[r2SCAN] Mn-Fe compound MnFe3 [Pm-3n], (110) surface plane: surface energy γ = 2.46 J/m^2
[r²SCAN + spin-orbit coupling] Ba2Ca2BiSbO [I4mm] (remark: The undoped crystal's own electrons and holes change the coefficient by 10 μV/K or more up to 10¹⁹ per cm³ at 600 K and up to 10¹⁹ at 900 K, and the second set's often at heavier doping and lower temperature too. Those values hang on the gap, and on giving electrons and holes the same relaxation time. r2SCAN usually makes a gap too narrow. HSE06 gives these bands a gap of 0.39 eV): relaxation-time-normalized electrical conductivity of the undoped crystal at 300 K = 0.010 ×10¹⁸ per Ω m s, relaxation-time-normalized electrical conductivity of the undoped crystal at 600 K = 0.28 ×10¹⁸ per Ω m s, relaxation-time-normalized electrical conductivity of the undoped crystal at 900 K = 1.0 ×10¹⁸ per Ω m s
[PBEsol+DMFT] Zr-Co-Ni-Sn compound ZrCoNiSn [F-43m], Fe_Co, substitution level 1/8: largest screened d-shell local moment in the paramagnetic phase = 1.451 μ_B, largest instantaneous d-electron local moment = 2.051 μ_B
[r2SCAN] HfPN3 [C2/c]: frequency ω of the strongest infrared-active mode = 947 cm⁻¹, band strength A of the most intense IR absorption = 2059 km/mol, sum of infrared (IR) band intensities = 8543 km/mol, maximum polar-mode LO frequency ωLO = 1162 cm⁻¹
[r²SCAN+rVV10] Th5GeSb4 [I4/m]: ωp = 3.96 eV, rms Fermi velocity ⟨v_F²⟩^(1/2) = 5.42 ×10⁵ m/s, ρ0 × λ = 17.7 ×10⁻¹⁶ Ω m², min. plasma freq. = 3.80 eV, largest intraband plasma frequency = 4.27 eV, ρλ product along the best axis = 16.1 ×10⁻¹⁶ Ω m²
[r2SCAN] NaBa2CaHf3TaO12 [P1]: calculated density = 7.60 g cm⁻³, decomposition energy ΔEd (compound minus competing phases) = 36 meV per atom, cohesive energy = 6.85 eV/atom
[r2SCAN] Na3Ag2AuC6 [C2/m]: average nearest-neighbor distance around Ag (CN = 2) = 2.036 angstrom, average nearest-neighbor distance around Au (CN = 2) = 1.984 angstrom
[r²SCAN+rVV10] K2SnSe3 [P-1]: bulk modulus B0 = 17 GPa
[r2SCAN] Mg2Al4Si5O18 [Cccm]: static εr = 4.7 [measured: static permittivity 5 (cordierite, 298 K, at 1 MHz)]
[r2SCAN] Mn-Ni-Rh compound MnNi2Rh [P4/mmm]: DOS at EF = 1.01 per eV per atom
[HSE06] Nb3PSe3 [P63/m]: calculated electronic band gap = 0.00 eV
[HSE06+BSE] SrHOI [P63mc]: 589 nm refractive index with excitonic contributions included = 2.006